Calculated properties

We ran DFT-LDA on S1 Sb2 Se1 Te1 (space group P2/m, No. 10) (remark: doubtful) and found that its hole mass (harmonic mean over directions) is 0.164 m_e.
When Ba2MnS3 (barium manganese sulfide) (space group Pnma, No. 62) is calculated with r²SCAN+rVV10, the mean on site force constant (Ba) is 78 N/m, the mean on site force constant (Mn) is 111 N/m and the mean on site force constant (S) is 87 N/m.
When BeCd3Te4 (space group I-42m) is calculated with PET-OMAD-S (machine-learned potential), the lowest optical phonon at the zone centre (negative if imaginary) is 42.73 cm⁻¹, the mean lattice thermal conductivity at 300 K is 4.529 W/(m K), the lattice thermal conductivity across the c axis at 300 K is 4.754 W/(m K), the lattice thermal conductivity along the c axis at 300 K is 4.077 W/(m K) and the mean lattice thermal conductivity at 300 K with a single isotope of each element is 4.620 W/(m K).
We ran r²SCAN+rVV10 on MoSi2-type TaNi2(110) on rhombohedral Bi2Te3(0001) (remark: this method failed a lab check: work of separation) and found that its work of separation is 1.50 J/m².
We ran r²SCAN shifted to the HSE06 gap on CaHfO3 (calcium hafnium oxide) (space group Imma, No. 74) and found that its onset of direct absorption at 1 per μm is 6.13 eV, its calculated onset above band gap is 0.47 eV, its onset of direct absorption at 10 per μm is 6.53 eV, its direct absorption at 589 nm is 0.00 per μm and its efficiency of an ideal solar cell 0.5 μm thick by direct absorption is 0.0 %.
When KTlPu2Br8 (space group P2/m) is calculated with r²SCAN+U, the net moment is 0.00 μB/atom.
We ran r2SCAN meta-GGA on the La-Pd-Cd compound LaPdCd (space group P-62m, No. 189) and found that its colour CIELAB (L*) is 78, its colour CIELAB (a*) is 3, its colour CIELAB (b*) is 14 and its colour CIELAB (C*) is 14.
We ran r²SCAN+rVV10 with HSE06 band edges on a Va_O center in C6H4N4O3Zn (space group P2_1/c, No. 14) (site 4e at 0.29 0.55 0.7, in equilibrium with the phases into which the crystal would decompose) (remark: further charges may be stable; Its formation energy is below zero at every Fermi level, so either the crystal takes up this defect in bulk, or a competing phase that would limit it isn't listed) and found that its formation energy with Fermi level in mid gap is -1.69 eV.
When the (021) facet of Rh-Ga-Al compound Rh6GaAl5 (space group Cmmm, No. 65) (top layer half a plane of Rh, then Al, Rh, Al, Rh, Al, Rh, Al, Rh and Al) is calculated with r2SCAN meta-GGA, the work function is 4.57 eV.
We ran r²SCAN+SOC on mobile holes (h⁺) in BaSr2S3 (barium strontium sulfide) (space group P-3m1, No. 164) and found that its highest power factor over relaxation time (300 K) is 12 ×10¹⁰ W/(m K² s) and its highest power factor over relaxation time (900 K) is 56 ×10¹⁰ W/(m K² s).
We ran r2SCAN meta-GGA on Rb2HgO2 (rubidium mercury oxide) (space group I4/mmm, No. 139) and found that its shear modulus is 12.6 GPa, its Young's modulus is 33.1 GPa, its Poisson ratio is 0.31, its density is 5.50 g/cm³, its hydrostatic bulk modulus is 27.3 GPa and its universal anisotropy index is 1.1.
We ran HSE06 hybrid DFT on Gd16 Mn1 O40 Si7 (space group P1, No. 1) and found that its calculated band gap with spin-orbit coupling is 2.90 eV.